DFT results

[r2SCAN + SOC] Cu2MgGeSe4 (I-42m), electrons in the conduction band (remark: The undoped crystal's own electrons and holes change the coefficient by 10 μV/K or more up to 10¹⁸ per cm³ at 600 K and up to 10¹⁹ at 900 K, and the second set's often at heavier doping and lower temperature too. Those values hang on the gap, and on giving electrons and holes the same relaxation time. r2SCAN usually makes a gap too narrow. HSE06 gives these bands a gap of 1.15 eV): maximum PF/τ at 300 K with a Seebeck coefficient of at least 100 μV/K in magnitude = 1.2 ×10¹⁰ W/(m K² s), maximum PF/τ at 600 K with a Seebeck coefficient of at least 100 μV/K in magnitude = 11 ×10¹⁰ W/(m K² s)
[HSE06 + SOC] α-Sr3(PO4)2, holes: maximum PF/τ at 300 K = 14 ×10¹⁰ W/(m K² s), maximum PF/τ at 600 K = 26 ×10¹⁰ W/(m K² s), maximum PF/τ at 900 K = 28 ×10¹⁰ W/(m K² s)
[HSE06 + SOC] sodium palladium selenide (Na2PdSe2) (Cmc21), electrons in the conduction band: maximum PF/τ at 300 K = 17 ×10¹⁰ W/(m K² s), maximum PF/τ at 600 K = 39 ×10¹⁰ W/(m K² s), maximum PF/τ at 900 K = 67 ×10¹⁰ W/(m K² s)
[HSE06 + SOC] bismuth palladium oxide (Bi2PdO4) (P4/ncc), holes: maximum PF/τ at 300 K = 31 ×10¹⁰ W/(m K² s), maximum PF/τ at 600 K = 46 ×10¹⁰ W/(m K² s), maximum PF/τ at 900 K = 55 ×10¹⁰ W/(m K² s)
[HSE06 + SOC] lithium gallium bromide (LiGaBr4) (P21/c), holes: maximum PF/τ at 300 K = 6.1 ×10¹⁰ W/(m K² s), maximum PF/τ at 600 K = 11 ×10¹⁰ W/(m K² s), maximum PF/τ at 900 K = 12 ×10¹⁰ W/(m K² s)
[r2SCAN + SOC] Cd2Ge2AsP3 (C2), electrons: maximum PF/τ at 300 K with a Seebeck coefficient of at least 100 μV/K in magnitude = 1.1 ×10¹⁰ W/(m K² s)
[HSE06 + SOC] AgInGeSe4 (I-4), holes: maximum PF/τ at 300 K = 22 ×10¹⁰ W/(m K² s), maximum PF/τ at 600 K = 39 ×10¹⁰ W/(m K² s), maximum PF/τ at 900 K = 45 ×10¹⁰ W/(m K² s)
[HSE06 + SOC] Ba2OsH6 (Fm-3m), holes: maximum PF/τ at 300 K = 6.7 ×10¹⁰ W/(m K² s), maximum PF/τ at 600 K = 10 ×10¹⁰ W/(m K² s), maximum PF/τ at 900 K = 10 ×10¹⁰ W/(m K² s)